Simulation summary

## HfTi$_5$N$_5$ (P$\bar{1}$), O incorporated on the N sublattice (ON) (site 1 of 3), substituted fraction x = 1/15
GAM results
mean density of states in a window of roughly ±0.4 eV centred on E$_F$: 0.502 states/eV per atom

## V$_3$Ti (Cmmm)
DFT (LDA) results
mean density of states in a window of roughly ±0.4 eV centred on E$_F$: 1.647 states/eV per atom

## La$_2$AgSi (P2$_1$/m), neutral Si self-interstitial ($\mathrm{Si_{i}}$), 32 atoms per supercell
DFT (LDA) results
mean density of states in a window of roughly ±0.4 eV centred on E$_F$: 0.901 states/eV per atom

## Ge$_4$P$_5$N$_3$ (R3)
DFT (r2SCAN) results
mean density of states in a window of roughly ±0.4 eV centred on E$_F$: 0.170 states/eV per atom